Zn12Er in I4/mmm, (101)-oriented surface, Zn termination above 4 Zn by r2SCAN meta-GGA → vacuum work function 4.44 eV
KCs2HS2O8 in C2/m by MACE-MPA-0 (machine-learned potential) → ΔE_f -1.88 eV atom⁻¹
Al3V5 in I-4m2, (100)-oriented surface, film thickness 9.2 Å by DFT (PBEsol) → DOS within ~0.2 eV of E_F 0.939 states/eV per atom
TaHfN2 in Pbcm by DFT (PBEsol) → mass density 14.77 g/cm³, energy relative to the most stable decomposition products 78 meV per atom, DOS(E_F) 0.30 per eV per atom